Be3 Cd1 Te7 Zn3 in R3m by PBEsol → mean electron mass 0.14 m_e
CsKMgH4 in Cmcm by r²SCAN → mean electron mass 0.75 m_e
Li4 Nb4 O7 S1 in Cm, +0.75% biaxial strain in the (001) plane by r²SCAN → mean electron mass 2.41 m_e
Br6 Cs1 In2 Y1 in R3 by r²SCAN+rVV10 → mean electron mass 1.20 m_e
C12H11CuIN3O in P-1 by r²SCAN+rVV10 → mean electron mass 6.40 m_e
Ca2 Cl1 In1 O3 in P4/nmm by r²SCAN → mean electron mass 0.42 m_e
BeZnTe2 in Pmc21 by PBEsol+D3(BJ) → mean electron mass 0.31 m_e
C5H3CdN5O2 in P21/c by r²SCAN+rVV10 → mean electron mass 9.40 m_e
Bi1 Fr1 Te2 in R-3m by r²SCAN+rVV10 → mean electron mass 0.18 m_e
AgHF2 in P63/mmc by GLLB-SC (remark: doubtful: the differences between the cells may be largely numerical noise or rounding) → mean electron mass 0.67 m_e
Ag1 Br6 Ta1 in C2/m by r²SCAN+rVV10 → mean electron mass 1.20 m_e
WPbO4 in P213, on the lattice of WSnO4 by PBEsol → mean electron mass 2.96 m_e
Ag4 I5 Li1 in R-3m by EV93 → mean electron mass 0.36 m_e
ordered Al0.25Ga0.75N in Amm2, on the lattice of AlIn3N4 by N12 → mean electron mass 0.12 m_e
BiIn2CrO6 in R3 by r²SCAN+U → mean electron mass 1.10 m_e
C5H9N2O8Tb in C2221 by r²SCAN+rVV10 → mean electron mass 6.50 m_e
Ca1 Ni1 O1 Te1 in P21/m by r²SCAN → mean electron mass 1.20 m_e
F6 Mn1 in P-1 by r²SCAN+U+rVV10 → mean electron mass 5.80 m_e
Ta3SeI7 in P63mc by r²SCAN+rVV10 → mean electron mass 1.20 m_e
N-Nb2O5, +1% biaxial strain in the (001) plane by PBEsol → mean electron mass 0.67 m_e; vs experimental value: unstrained Nb2O5 (phase not stated): electron mass = 3 m_e (density-of-states)
C7H4F2Se in P21/m, at 0.5 GPa by r²SCAN+D4 → mean electron mass 1.43 m_e
Al1 In5 P6 in Pm by BEEF-vdW → mean electron mass 0.07 m_e
Ag1 Li2 S2 Se2 Ta1 in Fmm2 by r²SCAN → mean electron mass 0.55 m_e
K2Li2PaSe4 in C2/m by r²SCAN+rVV10 → mean electron mass 6.90 m_e